Pt₄GaSb [P4/mmm, #123]
functional: r2SCAN meta-GGA
spectral extent of optical hyperbolicity: 0.00 eV
mean imaginary part of the interband dielectric function from 800 to 2500 nm: 20